First-principles data

CuClF [P21] by DFT-r2SCAN => volume of the conventional unit cell (Z = 2) 102.5 Å³, volume per atom 17.08 Å³
ZnVSiO4 [Imma] by DFT-r2SCAN => unit-cell volume (Z = 4) 274.4 Å³
NaBHfO4 [I-4] by DFT-r2SCAN => volume of the conventional unit cell 190.5 Å³, number of atoms in the cell 14, volume per atom 13.61 Å³
LiRuSi2O6 [R3] by DFT-r2SCAN => cell volume (hexagonal axes, 30 atoms) 254.2 Å³, volume per atom 8.474 Å³
La2NCl [R-3m] by HSE03+SOC => unit cell volume (hexagonal axes, Z = 3) 262.0 Å³
titanium vanadium chromium nitride (TiV2CrN4) [Cmmm] by DFT-PBEsol (remark: doubtful) => cell volume 139.3 Å³, number of formula units Z 2
ZrCoNiSi2 [I-4m2] by MS-PBEl => volume of the conventional unit cell 135.6 Å³, number of atoms in the cell 10
cesium bismuth chloride (Cs2BiCl5) [Cmcm] by r2SCAN+rVV10 => volume of the unit cell (32 atoms) 1193 Å³
B2 CaCd by PET-OMAD-S (machine-learned potential) => unit cell volume (2 atoms) 53.44 Å³
Co-Pt-Cu compound Co5PtCu6 [P-62m] by MACE-MPA-0 (machine-learned potential) => unit cell volume (12 atoms) 143.3 Å³, volume per atom 11.94 Å³
monoclinic zirconia by DFT (LDA) => conventional cell volume 135.9 Å³, number of atoms in the cell 12
wurtzite silicon carbide by PET-MAD-S 1.6 (machine-learned potential) => cell volume V (4 atoms) 41.49 Å³, volume per atom 10.37 Å³